platinum diphosphide (R-3m, #166); r²SCAN+rVV10; unit cell volume (hexagonal axes, Z = 3) 154.9 Å³; volume per atom 17.21 Å³